## AlNiNb (#74)
DFT-r2SCAN results
remark: metallic, and in good metals electrons carry most of the heat
bulk-to-shear modulus ratio: 1.56
longitudinal speed of sound: 7.03 km s⁻¹
shear wave velocity: 4.14 km s⁻¹
average speed of sound: 4.58 km s⁻¹
θD: 566 K
amorphous limit of the lattice thermal conductivity: 1.5 W/m·K